DFT results

Sc2CoIr3Si4 [P-4m2] by r²SCAN => number of 3d electrons per scandium atom in filled states 1.8, band center ε_3d − E_F of occupied Sc states -2.26 eV, number of 3d electrons per cobalt atom in filled states 8.0, band center ε_3d − E_F of occupied Co states -1.72 eV, number of 5d electrons per iridium atom in filled states 8.2, band center ε_5d − E_F of occupied Ir states -3.69 eV
La3BiS6 [R-3], wavelength: 405, thickness: 500, diameter: 20, bias: 1.2, gap: HSE06, bands: semilocal, shift: 0.39 by a photodiode's simulation (drift-diffusion from r2SCAN and HSE06, with an input set by hand) (remark: with an input set by hand) => photodiode cut-off frequency 5.29 GHz, quantum efficiency at a wavelength of 405 nm 61 %, product of 3 dB bandwidth and QE 3.21 GHz, saturation photocurrent per unit area 3050.1 A/cm²